First-principles data

compound  space group  system  measured  method  result
monoclinic Eu$_{2}$RbF$_{8}$  C2/m, monoclinic  -  -  r2SCAN  E$_{hull}$ 1 meV per atom; cohesive energy 4.58 eV/atom; total DOS at the Fermi energy 0.84 per eV per atom; band value of the electronic specific heat coefficient 21.8 mJ/(mol K²); calculated density 5.45 g/cm3
Cr2Rh9Pd  P4/mmm  -  -  r2SCAN  E$_{hull}$ 17 meV per atom; cohesive energy 5.09 eV/atom; total DOS at the Fermi energy 0.91 per eV per atom; band value of the electronic specific heat coefficient 25.7 mJ/(mol K²); calculated density 11.48 g/cm3
MoPtAl2  P4/mmm  -  -  PBEsol+DMFT  Sommerfeld parameter γ 8.840 mJ/(mol K²)
L12 Pt$_{3}$V  -  +3% uniaxial strain along [001]  -  PBEsol+DMFT  Sommerfeld parameter γ 44.16 mJ/(mol K²)
orthorhombic W$_{3}$Ta  Immm, orthorhombic  -  -  r2SCAN, quasi-harmonic to first order, at constant pressure, with the electrons' part, if any  heat capacity at constant pressure at 300 K (r2SCAN) 96.4 J/(mol K)
oP10-FeB$_{4}$  -  -  -  r2SCAN  phonon entropy at 50 K 0.5 J/(mol K); phonon entropy at 100 K 5.0 J/(mol K); phonon entropy at 200 K 24.0 J/(mol K); phonon entropy at 298 K 48.0 J/(mol K); phonon entropy at 600 K 112.0 J/(mol K); phonon entropy at 1000 K 169.5 J/(mol K)
tetragonal Pb$_{2}$CdPtLi$_{4}$  P-4m2, tetragonal  -  -  r2SCAN  E$_{hull}$ 16 meV per atom; cohesive energy 2.75 eV/atom; total DOS at the Fermi energy 0.26 per eV per atom; band value of the electronic specific heat coefficient 4.88 mJ/(mol K²); calculated density 8.33 g/cm3; E$_{form}$ (SOC) -0.401 eV/atom
cubic MnS$_{2}$  Fd-3m, cubic  -  MnS2 (Pa-3): density 3.463 g/cm³ (specific gravity relative to water)  r2SCAN  E$_{hull}$ 9 meV per atom; cohesive energy 3.82 eV/atom; total DOS at the Fermi energy 0.02 per eV per atom; band value of the electronic specific heat coefficient 0.15 mJ/(mol K²); calculated density 3.55 g/cm3
Ca3La3Pd4  Amm2  -  -  r2SCAN  E$_{hull}$ 20 meV per atom; cohesive energy 4.10 eV/atom; total DOS at the Fermi energy 0.73 per eV per atom; band value of the electronic specific heat coefficient 17.2 mJ/(mol K²); calculated density 5.96 g/cm3
HfZrCoNi  Amm2  -  -  r2SCAN  E$_{hull}$ 70 meV per atom; cohesive energy 5.72 eV/atom; total DOS at the Fermi energy 0.71 per eV per atom; band value of the electronic specific heat coefficient 6.72 mJ/(mol K²); calculated density 9.98 g/cm3; E$_{form}$ (SOC) -0.370 eV/atom
hexagonal Nb$_{2}$WS$_{6}$  P-6m2, hexagonal  -  -  PBEsol+DMFT  Sommerfeld parameter γ 14.868 mJ/(mol K²)
rhombohedral Yb$_{2}$SbI  R-3m, rhombohedral  -  -  r2SCAN+rVV10  E$_{hull}$ 34 meV per atom; cohesive energy 3.55 eV/atom; total DOS at the Fermi energy 0.48 per eV per atom; band value of the electronic specific heat coefficient 4.48 mJ/(mol K²); calculated density 7.79 g/cm3; E$_{form}$ (SOC) -1.332 eV/atom